With r2SCAN+SOC, we obtain for HfP2 in Pnma, orthorhombic (remark: The undoped crystal's own electrons and holes change the coefficient by 10 μV/K or more up to 10²¹ per cm³ at 300 K, up to 10²¹ at 600 K and up to 10²¹ at 900 K, and the second set's often at heavier doping and lower temperature too. Those values, of which some even have their sign reversed, hang on the overlap, and on giving electrons and holes the same relaxation time. r2SCAN can close a real gap. HSE06 gives these bands no gap) a thermopower of the undoped material at room temperature assuming DOS-proportional scattering of 9 μV K⁻¹, a thermopower of the undoped material at 600 K assuming DOS-proportional scattering of 11 μV K⁻¹ and a thermopower of the undoped material at 900 K assuming DOS-proportional scattering of 17 μV K⁻¹. Calculations on tetragonal AlGaAs2(112) [zincblende (110)] grown on hexagonal LaSeF(10-10) with r2SCAN+rVV10 with HSE06 band edges yield a valence-band edge of the film above that of the substrate of 1.19 eV and a conduction-band edge of the film above that of the substrate of 0.488 eV. Calculations on Sr6Mg3Zn in P21/m, monoclinic with r2SCAN meta-GGA yield a Sr 4d contribution to N(EF) in states per eV per Sr atom of 1.03 and a Zn 3d contribution to N(EF) in states per eV per Zn atom of 0.006. With r2SCAN+rVV10, we obtain for cubic PbS(100)/cubic GaAs(110) a work of interfacial separation of 0.393 J/m², a minimum interfacial distance of 2.39 angstrom and an interface dipole Δ of -0.868 eV. With SevenNet-l3i5 (machine-learned potential), we obtain for Ir3Au5 in P4/mmm, tetragonal an elastic stiffness constant C44 of 28.98 GPa, a polycrystalline Poisson's ratio ν (Hill average) of 0.435, an isotropic aggregate VP of 3.597 km/s, a speed of sound (shear waves, polycrystal) of 1.220 km/s and a Debye temperature ΘD from the average sound velocity of 161.4 K. Calculations on the (110) surface of Sr2AgCd2V3O12 in I41/acd with r2SCAN meta-GGA yield a surface energy σ of 1.06 J/m². With r2SCAN+rVV10, we obtain for amorphous In26.8Ga13.2O60 (remark: a learned potential made the glass; this method failed its lab check; its conductivities tend to be low) a harmonic (Allen-Feldman) thermal conductivity at 100 K of 0.433 W/(m·K), a harmonic (Allen-Feldman) thermal conductivity at 150 K of 0.565 W/(m·K), a harmonic (Allen-Feldman) thermal conductivity at 200 K of 0.654 W/(m·K), a harmonic (Allen-Feldman) thermal conductivity at 250 K of 0.715 W/(m·K), a harmonic (Allen-Feldman) thermal conductivity at 400 K of 0.808 W/(m·K) and a harmonic (Allen-Feldman) thermal conductivity at 500 K of 0.836 W/(m·K). Calculations on Mn2TaSe6(40-1) in C2/m, monoclinic (Se-terminated, with Ta beneath) with r2SCAN+rVV10 yield an E_vac − EF of 5.09 eV.